DFT results

Q: What does PBEsol+DMFT give for TaTiCoIn in P4mm?
A: The largest lasting magnetic moment of any d shell in the paramagnetic regime is 0.435 Bohr magnetons, the largest instantaneous d-electron local moment is 1.655 Bohr magnetons and the quasiparticle mass enhancement is 1.502.

Q: What does PBEsol+DMFT give for MnIr₃Al₂ in P3̄m1 (external pressure of 15 GPa)?
A: The largest lasting magnetic moment of any d shell in the paramagnetic regime is 3.564 Bohr magnetons and the largest instantaneous d-electron local moment is 3.725 Bohr magnetons.

Task: estimate the PBEsol+DMFT result for nitinol in R3̄m.
Answer: largest lasting magnetic moment of any d shell in the paramagnetic regime 0.165 Bohr magnetons, largest instantaneous d-electron local moment 1.631 Bohr magnetons and quasiparticle mass enhancement 1.273

Q: What does PBEsol+DMFT give for Sc₂FeAlC in P4/mmm?
A: The largest lasting magnetic moment of any d shell in the paramagnetic regime is 0.404 Bohr magnetons, the largest instantaneous d-electron local moment is 1.824 Bohr magnetons and the quasiparticle mass enhancement is 1.365.

Task: estimate the PBEsol+DMFT result for TaNb₂Si₆ in I2₁2₁2₁ (I212121-type order, 67% pairs of dissimilar atoms).
Answer: largest lasting magnetic moment of any d shell in the paramagnetic regime 0.094 Bohr magnetons, largest instantaneous d-electron local moment 1.710 Bohr magnetons and quasiparticle mass enhancement 1.045

Task: estimate the PBEsol+DMFT result for a (101̄0) slab of Hf₆VAs₂ in P6̄2m (thickness t = 12.7 Å).
Answer: largest lasting magnetic moment of any d shell in the paramagnetic regime 0.138 Bohr magnetons, largest instantaneous d-electron local moment 1.856 Bohr magnetons and quasiparticle mass enhancement 1.023

Task: estimate the PBEsol+DMFT result for Ti₃V₃Pt₂ in R32.
Answer: largest lasting magnetic moment of any d shell in the paramagnetic regime 0.325 Bohr magnetons, largest instantaneous d-electron local moment 1.968 Bohr magnetons and quasiparticle mass enhancement 1.290

Q: What does PBEsol+DMFT give for BaYFeNiO₅ in P4mm?
A: The largest lasting magnetic moment of any d shell in the paramagnetic regime is 4.665 Bohr magnetons and the largest instantaneous d-electron local moment is 4.697 Bohr magnetons.